Task: estimate the hybrid DFT (HSE06) result for interstitial Zr in HfZr3O8 (I-42m) (remark: further charges may be stable).
Answer: transition level (4+/2+) above Ev 3.65 eV, transition level (4+/2+) below Ec 2.18 eV, double donor level (2+/+) above Ev 4.22 eV, double donor level (2+/+) below Ec 1.62 eV, donor level (+/0) above Ev 4.37 eV and donor level (+/0) below Ec 1.47 eV

Task: estimate the DD-RSH-CAM result for a vacant O site (Va_O) in sodium metaphosphate (P1̄) (site 2i at 0.13 0.73 0.51) (remark: further charges may be stable).
Answer: transition level (2+/0) above Ev 5.00 eV and transition level (2+/0) below Ec 5.43 eV

Q: What does hybrid DFT (HSE06) give for an Al antisite on the Cu site (Al_Cu) in ordered CuAlTe₀.₅Se₁.₅ (C2)?
A: The transition level (2+/0) above Ev is 1.29 eV and the transition level (2+/0) below Ec is 0.80 eV.

Task: estimate the r2SCAN+rVV10 with HSE06 band edges result for substitutional F on the S site (F_S) in GeSeS (P2₁/c).
Answer: donor level (+/0) above Ev 1.38 eV, donor level (+/0) below Ec 1.23 eV, acceptor level (0/-) above Ev 1.69 eV and acceptor level (0/-) below Ec 0.93 eV

Q: What does r2SCAN with HSE06 band edges give for a vacant O site (Va_O) in gamma-BWO (site 4a at 0.24 0.5 0.78) (remark: further charges may be stable)?
A: The transition level (2+/0) above Ev is 2.77 eV and the transition level (2+/0) below Ec is 0.59 eV.

Task: estimate the r2SCAN with HSE06 band edges result for As on Si's site in K6Si2O7 (P21/c).
Answer: transition level (+/-) above Ev 3.32 eV and transition level (+/-) below Ec 1.93 eV

Q: What does hybrid DFT (HSE06) give for a Cd antisite on the N site (Cd_N) in cadmium cyanamide (R3̄m) (remark: further charges may be stable)?
A: The transition level (3+/+) above Ev is 1.00 eV, the transition level (3+/+) below Ec is 2.63 eV, the donor level (+/0) above Ev is 2.09 eV, the donor level (+/0) below Ec is 1.54 eV, the acceptor level (0/-) above Ev is 2.17 eV and the acceptor level (0/-) below Ec is 1.46 eV.

Q: What does DD-RSH-CAM give for interstitial Sc (Scᵢ) in Sr₃ScP₃ (P2₁/c) (remark: further charges may be stable)?
A: The triple donor level (3+/2+) above Ev is 1.56 eV, the triple donor level (3+/2+) below Ec is 1.12 eV, the double donor level (2+/+) above Ev is 2.13 eV and the double donor level (2+/+) below Ec is 0.55 eV.

Task: estimate the hybrid DFT (HSE06) result for a vacant N site (Va_N) in chalcopyrite zinc tin nitride.
Answer: donor level (+/0) above Ev 1.17 eV and donor level (+/0) below Ec 0.00 eV

Q: What does hybrid DFT (HSE06) give for substitutional C on the O site (C_O) in scheelite-type barium molybdate (I4₁/a) (remark: further charges may be stable)?
A: The acceptor level (0/-) above Ev is 4.06 eV, the acceptor level (0/-) below Ec is 1.52 eV, the double acceptor level (-/2-) above Ev is 4.35 eV and the double acceptor level (-/2-) below Ec is 1.24 eV.

Task: estimate the r2SCAN with HSE06 band edges result for substitutional Cl on the Se site (Cl_Se) in RuMo₂Se₄ (P1̄) (site 2i at 0.28 0.79 0.78).
Answer: donor level (+/0) above Ev 0.88 eV and donor level (+/0) below Ec 0.03 eV

Q: What does DFT (r2SCAN) give for the F–vacancy complex (F_S–Va_S) in 2H-molybdenum disulphide (remark: F_S–v_S(+1) has its parts in two layers)?
A: The donor level (+/0) above Ev is 0.15 eV.

Task: estimate the r2SCAN+rVV10 with HSE06 band edges result for substitutional Cl on the O site (Cl_O) in Bi₆WO₁₂ (R3̄) (site 18f at 0.04 0.17 0.88) (remark: further charges may be stable).
Answer: donor level (+/0) above Ev 2.90 eV and donor level (+/0) below Ec 0.43 eV

Q: What does PBE0 give for La on Zr's site next to Ti on Zr's site in monoclinic ZrO2 (P21/c) (remark: the host may rearrange around La_Zr–Ti_Zr(+1))?
A: The donor level (+/0) above Ev is 0.69 eV.

Q: What does r2SCAN with HSE06 band edges give for C on As's site in chalcopyrite BeSnAs2 (I-42d)?
A: The acceptor level (0/-) above Ev is 0.03 eV and the acceptor level (0/-) below Ec is 1.31 eV.

Q: What does DD-RSH-CAM give for a vacant O site (Va_O) in kyanite-type Al₂GeO₅ (P1̄) (site 2i at 0.25 0.51 0.73) (remark: further charges may be stable)?
A: The transition level (2+/0) above Ev is 4.19 eV and the transition level (2+/0) below Ec is 3.93 eV.

Q: What does r2SCAN with HSE06 band edges give for substitutional La on the Ca site (La_Ca) in Sr₂CaO₃ (P3̄m1) (remark: further charges may be stable)?
A: The donor level (+/0) above Ev is 4.84 eV and the donor level (+/0) below Ec is 0.03 eV.

Task: estimate the DFT (r2SCAN) result for a Ru interstitial (Ruᵢ) in amorphous O₀.₅₇₁₄In₀.₁₄₂₉Ga₀.₁₄₂₉Zn₀.₁₄₂₉ (mean over sites) (remark: the same calculation in HSE06 failed its lab check; a learned potential made the glass).
Answer: triple donor level (3+/2+) above Ev 1.20 eV and double donor level (2+/+) above Ev 2.14 eV

Task: estimate the r2SCAN with HSE06 band edges result for Rb on Th's site in Rb4ThMo4O16 (C2/c).
Answer: donor level (+/0) above Ev 1.47 eV, donor level (+/0) below Ec 3.67 eV, acceptor level (0/-) above Ev 1.52 eV, acceptor level (0/-) below Ec 3.62 eV, triple acceptor level (2-/3-) above Ev 2.28 eV and triple acceptor level (2-/3-) below Ec 2.87 eV

Task: estimate the hybrid DFT (HSE06) result for substitutional Cr on the In site (Cr_In) in Ba₃In₂P₄ (C2/c).
Answer: donor level (+/0) above Ev 0.40 eV, donor level (+/0) below Ec 1.42 eV, acceptor level (0/-) above Ev 0.76 eV, acceptor level (0/-) below Ec 1.06 eV, double acceptor level (-/2-) above Ev 1.36 eV and double acceptor level (-/2-) below Ec 0.46 eV

Q: What does r2SCAN with HSE06 band edges give for substitutional Sn on the As site (Sn_As) in AuGeAs (C2)?
A: The acceptor level (0/-) above Ev is 0.00 eV and the acceptor level (0/-) below Ec is 0.45 eV.

Q: What does r2SCAN+rVV10 with HSE06 band edges give for interstitial Sb (Sbᵢ) in 2H-gallium antimonide?
A: The donor level (+/0) above Ev is 0.23 eV, the donor level (+/0) below Ec is 0.51 eV, the acceptor level (0/-) above Ev is 0.60 eV and the acceptor level (0/-) below Ec is 0.14 eV.

Task: estimate the r2SCAN with HSE06 band edges result for a vacant O site (Va_O) in H-type lanthanum disilicate (site 2i at 0.06 0.98 0.15) (remark: further charges may be stable).
Answer: double acceptor level (-/2-) above Ev 6.38 eV and double acceptor level (-/2-) below Ec 0.46 eV

Q: What does r2SCAN with HSE06 band edges give for a vacant Sn site (Va_Sn) in wurtz-stannite Li₂CdSnS₄ (remark: further charges may be stable)?
A: The double donor level (2+/+) above Ev is 1.44 eV, the double donor level (2+/+) below Ec is 1.62 eV, the donor level (+/0) above Ev is 1.68 eV, the donor level (+/0) below Ec is 1.39 eV, the transition level (0/2-) above Ev is 2.44 eV and the transition level (0/2-) below Ec is 0.63 eV.